Simulation summary

Within r2SCAN+D4, monoclinic (C4H4N2)(C2I2) in C2/m is found to have a magnetic moment of 0.00 μB/formula unit.